Simulation summary

r2SCAN predicts that La$_2$Ni$_7$ (space group R$\bar{3}$m) (remark: the magnetic order is undecided) has a total magnetic moment of 1.33 μB per formula unit.

LDA gives AlB2-type manganese diboride (remark: not the ground state) a net magnetic moment of 1.84 μB per formula unit.

r2SCAN+rVV10 predicts that Rb$_2$OsBr$_6$ (space group I4/mmm) has a net moment of 0.00 μB/formula unit.

r2SCAN gives Ti$_2$Co$_2$GeTe (space group P$\bar{4}$m2) a net moment per formula unit of 0.00 μB.

r2SCAN predicts that MgPdCd (space group P6$_3$/mmc) has a total magnetization per formula unit of 0.00 μB.

r2SCAN gives Sc$_8$C$_2$N$_3$ (space group C2/m) a magnetic moment per formula unit of 2.51 μB.

HSE06+D3 gives TlHoSe$_2$ (space group R$\bar{3}$m) (remark: 4f moments left out) a magnetic moment of 0.00 μB per formula unit.

PBEsol gives Pd$_5$PbAs (space group P4/mmm) a magnetic moment per formula unit of 0.00 μB.

r2SCAN predicts that Y$_6$WO$_{12}$ (space group R$\bar{3}$) has a magnetic moment per formula unit of 0.00 μB.

r2SCAN+rVV10 predicts that Li$_6$Ba$_2$Au (space group P4mm) has a total spin moment of 0.00 μB/formula unit.

r2SCAN gives iron phosphate (space group Fddd) a magnetic moment of 0.00 μB/formula unit.

r2SCAN+SOC gives 1T-vanadium disulfide (space group P$\bar{3}$m1) a total spin moment of 0.99 μB per formula unit.

HSEsol gives Cs$_8$Sm$_7$Ge$_8$SbSe$_{32}$ (space group P1) (remark: 4f moments left out) a magnetic moment of 0.00 μB/formula unit.

r2SCAN predicts that Co$_8$PtIr (space group P3m1) (remark: another spin order may be lower) has a magnetic moment of 15.04 μB/formula unit.

r2SCAN+rVV10 predicts that Dy$_4$MgAl$_2$ZrO$_{12}$ (space group P$\bar{1}$) (remark: 4f moments left out) has a magnetic moment of 0.00 μB/formula unit.

r2SCAN gives AgIn$_3$Sb$_2$Te$_2$ (space group P$\bar{4}$m2) a total magnetic moment of 0.00 μB per formula unit.

r2SCAN+rVV10 gives Ag2IrI6 (space group R-3) (remark: the magnetic order is undecided) a total magnetic moment of 0.33 μB/formula unit.

PBEsol predicts that La$_3$Cd$_5$In (space group P$\bar{6}$2m) has a total magnetic moment of 0.00 μB per formula unit.

r2SCAN+rVV10 predicts that InVCl$_3$ (space group P6$_3$/mmc) has a net magnetic moment of 0.00 μB per formula unit.

r2SCAN predicts that Ba4Lu6O13 (space group Iba2) has a total moment μ$_{tot}$ of 0.00 μB per formula unit.

r2SCAN gives Rb$_3$BrF$_2$ (space group Immm) a magnetic moment of 0.00 μB per formula unit.

r2SCAN+D4 predicts that (As$_4$S$_4$)(NH$_3$)$_2$ (space group C2) has a total magnetic moment of 0.00 μB/formula unit.

r2SCAN gives CsGdMgS$_3$ (space group Cmcm) a magnetic moment of 0.00 μB per formula unit.

r2SCAN gives CoPtBr$_6$ (space group R$\bar{3}$) (remark: another spin order may be lower) a magnetic moment of 3.00 μB per formula unit.